- tetragonal Ni2PtAl (I-4m2): r2SCAN reflectance (450 nm) 59 %, reflectance (550 nm) 63 %, reflectance (633 nm) 65 %, reflectance (650 nm) 65 %
- amorphous (PbO)0.526(BaO)0.421(Bi2O3)0.053: r2SCAN+rVV10 (remark: a learned potential made the glass) density 6.96 g/cm³
- monoclinic C12H10N4O2 (P2_1/c): HSE06 theoretical band gap 3.8 eV
- orthorhombic ZnSO4 (Pnma), point defect F_O, 4c (0.13, 0.25, 0.77): r2SCAN with HSE06 band edges (remark: By its imaginary polar vibration the perfect crystal would distort at 0 K, and these numbers are for the undistorted form) transition level above valence band (+1/-1) 3.36 eV, transition level below conduction band (+1/-1) 2.87 eV
- (001) orthorhombic TaCoP surface (Pnma), Ta-terminated, with P beneath: r2SCAN outer atoms move out from slab middle (Ta) -0.13 Å
- tetragonal Co3NiPt4 (I4/mmm): r2SCAN absorption of a small sphere in water (400 to 700 nm) 12 μm²/μm³, absorption of a small sphere in water (700 to 1350 nm) 4.1 μm²/μm³
- orthorhombic Pd2B(010) on top of antiperovskite Ti3AlC(100): r2SCAN+rVV10 work of separation 3.58 J/m², shortest distance across 2.17 Å, contact potential 0.770 eV
- orthorhombic Cd2OS (Cmc2_1): r2SCAN mean Bader basin volume (Cd) 17.8 Å³, mean Bader basin volume (O) 14.8 Å³, mean Bader basin volume (S) 25.6 Å³
- BaCu3PaSe5 (C2/m): r2SCAN net magnetic moment 0.0 μB per atom
- monoclinic Na4B2O5 (C2/c): r2SCAN bulk over shear modulus 2.04, longitudinal sound speed 6.06 km/s, transverse sound speed 3.30 km/s, mean sound speed 3.68 km/s, Debye temperature 490 K, minimum lattice thermal conductivity 1.4 W/(m K)
- Co3Zn3C (Fd-3m): PBEsol net magnetic moment 0.0 μB per atom
- trigonal K3NaCr2Cl9 (P-3m1): r2SCAN+U+rVV10 field gradient Vzz (Na) -0.31 ×10²¹ V/m², field gradient's asymmetry (Na) 0.29, quadrupole coupling size (Na) 0.784 MHz, highest NQR line (Na) 0.398 MHz, field gradient Vzz (Cr) -5.53 ×10²¹ V/m², field gradient's asymmetry (Cr) 0.02